Ag2CuSn (F-43m, cubic) by r2SCAN → density 9.49 g/cm³
amorphous Ta87Te13 oxide by r2SCAN+rVV10 (remark: a learned potential made the glass) → density 7.047 g/cm³, Young's modulus 77.039 GPa, mean coordination of the cations 5.380, mean bond length 1.951 Å, formation energy -2.805 eV/atom
Ag2IrGa (P4mm) by r2SCAN → density 12.59 g/cm³, energy above competing phases 117 meV/atom, cohesive energy 4.03 eV/atom, states at Fermi level 0.33 per eV per atom
a-La2O3-Bi2O3-HfO2 (molar ratio 45:35.1:19.8) by r2SCAN+rVV10 (remark: a learned potential made the glass) → density 7.39 g/cm³
AlAs (Pbam) by r2SCAN+rVV10 → density 3.65 g/cm³, energy above competing phases 45 meV/atom, cohesive energy 3.97 eV/atom; vs measured: AlAs (cubic, F-43m): density = 3.76 g/cm³ (300 K); AlAs (sphalerite, F-43m): cohesive energy = 172.35 kcal/mol (heat of atomization from formation and evaporation heats)
FeIrVZn (F-43m, cubic) by r2SCAN → density 11.6 g/cm³
a-ZnO-Ga2O3-ZrO2-In2O3 (molar ratio 58:14.8:23.7:3.6) by r2SCAN+rVV10 (remark: a learned potential made the glass) → density 5.42 g/cm³
AuBaO2 (Cmmm, orthorhombic) by r2SCAN (remark: doubtful: two programs disagree under PBEsol) → density 8.560 g/cm³, mean distance to the nearest neighbour 2.224 Å, lattice constant c 3.422 Å
Co5Ni3Ru2 (Amm2, orthorhombic) by PBEsol → density 10.14 g/cm³, mean distance to the nearest neighbour 2.470 Å, lattice constant a 4.029 Å, lattice constant b 2.508 Å, lattice constant c 21.80 Å, mean distance from the Ru site to its 12 nearest neighbours 2.510 Å
NSn3Th (P4/nmm, tetragonal) by r2SCAN+rVV10 → density 8.04 g/cm³, cohesive energy 5.07 eV/atom, states at Fermi level 0.269 per eV per atom
O6SbV2 (P4_2nm, tetragonal) by r2SCAN+U → density 5.57 g/cm³
F2NRu (P2_1/c, monoclinic) by r2SCAN+rVV10 → density 5.57 g/cm³, energy above competing phases 101 meV/atom, cohesive energy 4.47 eV/atom, states at Fermi level 0.32 per eV per atom